Simulation summary

According to r2SCAN, Bi2 Ca2 O5 in P-1, No. 2 has a 24 component of the elastic stiffness tensor in Voigt notation of 12.4 GPa, a 25 component of the elastic stiffness tensor in Voigt notation of 3.4 GPa, a 26 component of the elastic stiffness tensor in Voigt notation of 11.4 GPa, a 34 component of the elastic stiffness tensor in Voigt notation of 8.5 GPa, a 35 component of the elastic stiffness tensor in Voigt notation of 3.5 GPa and a 36 component of the elastic stiffness tensor in Voigt notation of 0.2 GPa. At the HSE06+SOC level, n-type carriers in Sb2 Te3 in P-3m1, No. 164 shows a Seebeck coefficient at 600 K and a carrier concentration of 1e+18 cm⁻³ of -124 uV/K, a Seebeck coefficient at 600 K and a carrier concentration of 1e+19 cm⁻³ of -240 uV/K and a Seebeck coefficient at 600 K and a carrier concentration of 1e+20 cm⁻³ of -108 uV/K. At the r2SCAN+rVV10 level, the (010) surface of GeF2 in P212121 (ending in half a plane of Ge over F, F, F, F, 2 Ge and F) shows a direction-averaged surface stress (tensile positive) of 0.2 N/m. According to r2SCAN, Au2 Cu1 Mg1 in P4/mmm, No. 123 has a copper 3d occupation number per atom of 9.8, a barycentre of the filled part of the Cu 3d band referenced to the Fermi energy of -2.47 eV, a gold 5d occupation number per atom of 9.8 and a barycentre of the filled part of the Au 5d band referenced to the Fermi energy of -4.94 eV. At the r2SCAN+rVV10 level, Cs1 Eu1 S2 in R-3m, No. 166 shows a volume-normalized absorption cross section of a small nanosphere in water (400–700 nm) of 5.5 μm²/μm³ and a volume-normalized absorption cross section of a small nanosphere in water (700–1350 nm) of 5.2 μm²/μm³. According to r2SCAN+rVV10, Cu1 Se3 Te1 Tl1 in Cmcm, No. 63 has a shortest Cu–Se distance of 2.42 Å, a shortest Te–Se distance of 2.80 Å and a shortest Tl–Cu distance of 3.18 Å. At the HSE06+D3 level, C4 O2 Se4 in P21/c, No. 14 shows a theoretical smallest direct gap of 3.513 eV and a mh* (harmonic average over directions) of 3.752 m0. According to r2SCAN+rVV10, CuAu-type NbIr(110) on cubic barium oxide (100) (remark: this method failed a lab check: work of separation) has a work of separation of 2.36 J/m^2. According to r2SCAN+SOC, holes in Cu2B2SeS3 in C2 has a (S²σ/τ)_max at T = 300 K subject to abs(S) ≥ 100 μV/K of 11 ×10¹⁰ W/(m K² s). At the r2SCAN level, I6 Rb2 Sn1 in Fm-3m, No. 225 shows a density of 4.36 g cm⁻³, an E_hull (compound itself excluded from the hull) of 10 meV per atom and a cohesive energy Ec of 2.38 eV per atom. According to r2SCAN+rVV10 with HSE06 band edges, tetragonal barium titanate (100) grown on tetragonal lead titanate (100) has a valence band offset Ev(film) − Ev(substrate) of -0.941 eV and a conduction band offset Ec(film) − Ec(substrate) of -0.514 eV. At the r2SCAN+rVV10 level, Cs2ZrSe3 in Cmcm shows a B0 of 23 GPa. At the r2SCAN with HSE06 band edges level, the Cl_O defect in O3 Sn1 Sr1 in Cmcm, No. 63 (frac. coords [0, 0.37, 0.55], Wyckoff symbol 8f) (remark: further charges may be stable) shows a number of unpaired electrons (q = +1) of 0.00 and a number of unpaired electrons (q = 0) of 1. At the AM05 level, F1 Rb3 Te1 in Pm-3m, No. 221 ((001)-plane biaxial strain: +3%, cell clamped out of plane) shows a theoretical smallest direct gap of 1.878 eV. At the r2SCAN level, B2 Ba1 La1 O6 in R-3, No. 148 shows a spectral reflectance R(λ) at 450 nm of 5 %, a spectral reflectance R(λ) at 550 nm of 3 %, a spectral reflectance R(λ) at 633 nm of 4 % and a spectral reflectance R(λ) at 650 nm of 6 %. At the r2SCAN level, AgSc4AlSe8 in P-42m (-2.4% uniaxial strain along [100]) shows a mh* (harmonic average over directions) of 1.229 m0, an energy difference ΔE with respect to the unstrained lattice of 0.903 meV per atom and a uniaxial tensile stress (negative in compression) of -0.381 GPa.